According to PBEsol, CdZnSi₂As₄ in I4̄, no. 82 (-1% biaxial strain in the (100) plane) has a lowest Γ-point phonon frequency excluding acoustic modes (imaginary reported as negative) of 54.70 cm⁻¹.

At the PBEsol level, WC-type niobium nitride in P6̄m2, no. 187 (-3% uniaxial strain along [11-20]) shows a lowest Γ-point phonon frequency excluding acoustic modes (imaginary reported as negative) of 534.3 cm⁻¹.

According to r2SCAN, GeSi5C5Sn in P3m1 (+1.6% biaxial strain in the (0001) plane, other dimensions held) has a lowest Γ-point phonon frequency excluding acoustic modes (imaginary reported as negative) of 79.00 cm⁻¹.

At the PET-OMAD-S (machine-learned potential) level, Li₂Al₂SSe₃ in C2, no. 5 shows a lowest Γ-point phonon frequency excluding acoustic modes (imaginary reported as negative) of 76.20 cm⁻¹.

At the HSE06 level, Au₃AgCu₂ in P4/mmm, no. 123 shows a lowest Γ-point phonon frequency excluding acoustic modes (imaginary reported as negative) of 46.88 cm⁻¹.

According to PBEsol, In₃GaP₃Sb in R3m, no. 160 (on the lattice of In3GaAs3Sb) has a lowest Γ-point phonon frequency excluding acoustic modes (imaginary reported as negative) of 40.19 cm⁻¹.

At the PBEsol level, LaAlSn in P-6m2 shows a lowest Γ-point phonon frequency excluding acoustic modes (imaginary reported as negative) of -44.28 cm⁻¹.

According to HSE06, CrB-type nickel monoboride (+4.5% shear strain between [100] and [010]) has a lowest Γ-point phonon frequency excluding acoustic modes (imaginary reported as negative) of 201.8 cm⁻¹.

According to r2SCAN, Hf₂ZrGa₃ in Cmmm, no. 65 (+1.5% biaxial strain in the (001) plane) has a lowest Γ-point phonon frequency excluding acoustic modes (imaginary reported as negative) of 104.8 cm⁻¹.

At the r2SCAN level, Cs₃RbLi₂P₂ in Pm, no. 6 (+3% uniaxial strain along [100], other dimensions held) shows a lowest Γ-point phonon frequency excluding acoustic modes (imaginary reported as negative) of 34.52 cm⁻¹, an average high-frequency dielectric constant of 5.441 and a static refractive index n(0) averaged over directions of 2.333.

According to PET-OMAD-S (machine-learned potential), ScTiZn in P4/nmm, no. 129 has a lowest Γ-point phonon frequency excluding acoustic modes (imaginary reported as negative) of 105.5 cm⁻¹.

At the PET-OMat-S (machine-learned potential) level, Hf2SiO in P63/mmc (+1.5% biaxial strain in the (0001) plane) shows a lowest Γ-point phonon frequency excluding acoustic modes (imaginary reported as negative) of 56.31 cm⁻¹.

At the r2SCAN level, LaAgMo2O8 in I-4 (+3% biaxial strain in the (001) plane) shows a lowest Γ-point phonon frequency excluding acoustic modes (imaginary reported as negative) of 65.27 cm⁻¹, an average high-frequency dielectric constant of 4.331, a static refractive index n(0) averaged over directions of 2.081 and a linear birefringence (e-ray index minus o-ray index) of -0.026.

According to r2SCAN, Ta₂NiIrPt₂Zn₂ in C222, no. 21 has a lowest Γ-point phonon frequency excluding acoustic modes (imaginary reported as negative) of 69.33 cm⁻¹.

At the PET-OMAD-S (machine-learned potential) level, Ga₅AlP₂Sb₄ in P3m1, no. 156 shows a lowest Γ-point phonon frequency excluding acoustic modes (imaginary reported as negative) of 30.32 cm⁻¹.

At the HSE06 level, MoRu in Pmma, no. 51 shows a lowest Γ-point phonon frequency excluding acoustic modes (imaginary reported as negative) of -62.44 cm⁻¹.

At the PBEsol level, TiNb₃C₄ in Pmm2, no. 25 shows a lowest Γ-point phonon frequency excluding acoustic modes (imaginary reported as negative) of -94.80 cm⁻¹.

According to PBEsol, ScAl3N4 in Amm2 (-1% biaxial strain in the (010) plane) has a lowest Γ-point phonon frequency excluding acoustic modes (imaginary reported as negative) of 166.8 cm⁻¹, a mean κ_lat (T = 300 K) of 83.34 W m-1 K-1 and an average lattice thermal conductivity of the isotopically pure crystal at 300 K of 83.41 W m-1 K-1.

According to MACE-MPA-0 (machine-learned potential), Co2Zn2Ge in P-3m1 (-2.4% uniaxial strain along [11-20], other dimensions held) has a lowest Γ-point phonon frequency excluding acoustic modes (imaginary reported as negative) of 123.6 cm⁻¹.

According to PET-MAD-S 1.6 (machine-learned potential), half-Heusler HfPdSn has a lowest Γ-point phonon frequency excluding acoustic modes (imaginary reported as negative) of 150.4 cm⁻¹.

In experiments on unstrained KNbO3 (Amm2), the electronic permittivity is 4.69 and the refractive index is 2.3. According to r2SCAN+D3(BJ)-ATM, orthorhombic potassium niobate (+2.25% shear strain between [001] and [100]) has a lowest Γ-point phonon frequency excluding acoustic modes (imaginary reported as negative) of 141.0 cm⁻¹, an average high-frequency dielectric constant of 4.906 and a static refractive index n(0) averaged over directions of 2.215.

At the rVV10 level, BiSbSe₃ in R3m, no. 160 (at 3 GPa) shows a lowest Γ-point phonon frequency excluding acoustic modes (imaginary reported as negative) of 50.29 cm⁻¹.

At the PBEsol level, Ga₃AlPAs₃ in Pmm2, no. 25 (+1.5% biaxial strain in the (001) plane) shows a lowest Γ-point phonon frequency excluding acoustic modes (imaginary reported as negative) of 72.74 cm⁻¹.

At the PBEsol level, AuIn₂Cu₂Sb in R3̄m, no. 166 shows a lowest Γ-point phonon frequency excluding acoustic modes (imaginary reported as negative) of 62.98 cm⁻¹.

According to PBEsol, RbLi₂BiBr₃Cl₃ in P1, no. 1 (+1% biaxial strain in the (100) plane, other dimensions held) has a lowest Γ-point phonon frequency excluding acoustic modes (imaginary reported as negative) of 36.86 cm⁻¹, an average high-frequency dielectric constant of 3.125 and a static refractive index n(0) averaged over directions of 1.768.

According to r2SCAN+D3(BJ), LuInO₃ in P2₁/m, no. 11 has a lowest Γ-point phonon frequency excluding acoustic modes (imaginary reported as negative) of 61.92 cm⁻¹, an average high-frequency dielectric constant of 3.772 and a static refractive index n(0) averaged over directions of 1.942.

At the LDA level, mercurous fluoride in I4/mmm, no. 139 (at 4 GPa) (remark: doubtful: it relaxed to a cell whose proportions differ from the given one's by over 8%) shows a lowest Γ-point phonon frequency excluding acoustic modes (imaginary reported as negative) of 39.11 cm⁻¹.

At the MACE-MPA-0 (machine-learned potential) level, Mn₃CoSn₄ in P4/mmm, no. 123 (remark: doubtful: it relaxed to a cell whose proportions differ from the given one's by over 8%) shows a lowest Γ-point phonon frequency excluding acoustic modes (imaginary reported as negative) of 12.33 cm⁻¹.

At the PBEsol level, Mg₂Zn₂STe₃ in Pmm2, no. 25 shows a lowest Γ-point phonon frequency excluding acoustic modes (imaginary reported as negative) of 43.84 cm⁻¹.

At the PET-OMat-S (machine-learned potential) level, Nb₂FePtSn₂ in I4̄2d, no. 122 (+3% biaxial strain in the (100) plane) shows a lowest Γ-point phonon frequency excluding acoustic modes (imaginary reported as negative) of 77.14 cm⁻¹.

According to PBEsol, GeSi5 in Imm2 (-0.75% uniaxial strain along [010]) has a lowest Γ-point phonon frequency excluding acoustic modes (imaginary reported as negative) of 110.5 cm⁻¹.

At the MACE-MPA-0 (machine-learned potential) level, ZrAu₂Zn in P4/mmm, no. 123 shows a lowest Γ-point phonon frequency excluding acoustic modes (imaginary reported as negative) of 64.46 cm⁻¹.